Q: What does DFT (r2SCAN) give for Rh3Zn2Ge (P-3m1)?
A: The elastic stiffness constant C11 is 328 GPa, the elastic stiffness constant C12 is 158 GPa, the elastic stiffness constant C13 is 140 GPa, the elastic stiffness constant C33 is 341 GPa, the elastic stiffness constant C44 is 83.6 GPa and the elastic stiffness constant C14 is 10.7 GPa.